DFT results

orthorhombic silicon(IV) sulfide (space group No. 72)
functional: r²SCAN+rVV10
bulk modulus B: 17 GPa

HoOs2Si2 (space group No. 139), (101) surface plane, a half layer of Ho termination above Os
functional: r2SCAN meta-GGA
WF: 3.91 eV

Ca4Po3Te (space group Pm-3m)
functional: r2SCAN meta-GGA
min. optical phonon freq. at Γ (imag. as negative): 43.16 cm^-1
average electronic part of the relative permittivity: 6.545
n∞ (orientational average): 2.558
ne − no: 0.000

La2GeSi (space group No. 36)
functional: r2SCAN meta-GGA
average interband ε₂ between 800 and 2500 nm: 21

rock salt-type TiN(001) covered by Rh(001)
functional: r²SCAN+rVV10
W_sep: 3.36 J/m^2
adhesion work (no more than twice the surface energy of the metal): 3.36 J/m^2
Young's contact angle: 85 °
interfacial spacing d: 2.02 Å

Cd4HgSeTe4 (space group No. 44)
functional: PET-OMAD-S (machine-learned potential)
formation enthalpy: -0.35 eV/atom

NbW4Mo (space group No. 12), at 6 gigapascals
functional: AM05
average DOS within approximately ±0.2 eV of the Fermi level: 0.401 states/eV per atom

La6BiP2Se3 (space group No. 12)
functional: r²SCAN+rVV10
elastic constant C46: -11.0 GPa

gold trifluoride (space group No. 167)
functional: r2SCAN meta-GGA
average volume per atom: 17.2 Å^3/atom

IrNb15S32 (space group No. 1)
functional: r²SCAN+rVV10
calculated E_gap with SO coupling: 0.00 eV

wolframite InTaO4 (space group P2/c)
functional: derived from AMSET without the carriers' screening of phonons (r²SCAN's bands fitted to HSE06's, with spin-orbit coupling), and from the phonons' Boltzmann equation (r²SCAN)
ZT_max (p-type, T = 600 K, κph scaled from 300 K): 0.042

Co3AlO6 (space group No. 146), element: O, hole: whole
functional: r2SCAN meta-GGA
first peak position above the first inflection point: 0.4 eV

Sb8Se9S3 (space group P-1)
functional: r²SCAN+rVV10
average volume per atom: 27.2 Å^3/atom

Cu3MgMn4O12 (space group No. 204)
functional: r²SCAN+U
electron band mass: 1.10 m_0

KCrTeO6 (space group P312)
functional: r2SCAN meta-GGA
K 3p orbital occupancy per atom: 6.0
occupied K 3p band center relative to the valence band maximum: -11.05 eV
Cr 3d orbital occupancy per atom: 3.9
occupied Cr 3d band center relative to the valence band maximum: -3.60 eV
Te 5s orbital occupancy per atom: 0.7
occupied Te 5s band center relative to the valence band maximum: -9.49 eV

barium gallate (space group No. 9)
functional: r²SCAN shifted to the HSE06 gap
refractive index nb at 589 nm: 1.75
index of refraction at 8° to the a-axis for a wavelength of 589 nm: 1.76
RI at 589 nm (close to the ab-plane normal): 1.79

Rb2NiFeS4 (space group Fddd)
functional: r²SCAN+rVV10
300 K effective density of valence-band states NV: 6.2e+19 cm⁻³
ΔE to next VB (same spin): 0.00 eV
energy spacing ΔE between the α- and β-spin valence-band tops: 0.50 eV

barium copper sulfide fluoride (space group No. 129), (102) surface plane
functional: r2SCAN meta-GGA
surface energy: 0.47 J/m^2

K2HgCl2F2 (space group No. 55)
functional: HSE06 hybrid DFT
calculated bandgap energy: 3.91 eV

P-3m1 TiSe2(0001)/Pnma CuSbS2(001) interface
functional: r²SCAN+rVV10 with HSE06 band edges
remark: this method failed a lab check: a barrier's change between two metals on one substrate
electron barrier height: 0.949 eV
hole barrier height: 0.691 eV

TiFeP (space group Pnma)
functional: r2SCAN meta-GGA
formation enthalpy: -0.98 eV/atom

BaCoTe2O8 (space group No. 12)
functional: r²SCAN+U
hole effective mass at 8° from the normal to the bc plane: 18 m_0
b-axis hole mass mh,b: 43 m_0

Ag6SiO4(SO4) (space group No. 141)
functional: r2SCAN meta-GGA
hull distance: 0.0 meV atom⁻¹
cohesive energy: 4.05 eV/atom
density ρ: 6.39 g/cm3

SrSn2Se3 (space group Pmc21)
functional: r²SCAN+rVV10
NN Sn–Se separation: 2.70 Å
NN Sr–Se separation: 3.13 Å

Al3TaO7 (space group C2221)
functional: r2SCAN meta-GGA
min. optical phonon freq. at Γ (imag. as negative): -271.7 cm^-1
average electronic part of the relative permittivity: 3.977
n∞ (orientational average): 1.994

Zn7Al (space group No. 187), neutral vacancy on the zinc sublattice (V_Zn) (site 2 of 3), Zn-rich case, periodic cell with 48 atoms
functional: r2SCAN meta-GGA
E_form: 0.35 eV

Mg2CdO3 (space group No. 164)
functional: r2SCAN meta-GGA
Vzz(Mg): 0.37 ×10²¹ V/m²
asymmetry parameter η of the Mg EFG tensor: 0.00
absolute value of eQV_zz/h at the magnesium nucleus: 1.77 MHz
Mg NQR frequency ν_NQR (highest line): 0.530 MHz
Vzz(Cd): -6.01 ×10²¹ V/m²
asymmetry parameter η of the Cd EFG tensor: 0.00

Ga3Al2P3S3 (space group No. 25), oxygen at the phosphorus position (O_P), 2g (0, 0.17, 0.24)
functional: r²SCAN with HSE06 band edges
remark: further charges may be stable
(+1/−1) charge transition level above the VBM: 1.44 eV
(+1/−1) charge transition level below the CBM: 1.23 eV

R-3m PdCoO2(0001)/Ibam SiS2(100) interface
functional: r²SCAN+rVV10 with HSE06 band edges
remark: this method failed a lab check: a barrier's change between two metals on one substrate
electron barrier height: 2.18 eV
hole barrier height: 1.70 eV

C10H16N2O8 (space group No. 2)
functional: r²SCAN+rVV10
formation enthalpy: -0.58 eV/atom

V5Cu (space group Cmmm)
functional: HSE06 hybrid DFT
min. optical phonon freq. at Γ (imag. as negative): 134.9 cm^-1

Rb2NaCuBr5 (space group No. 36)
functional: r²SCAN+U+rVV10
hull distance: 58 meV atom⁻¹
density ρ: 3.74 g/cm3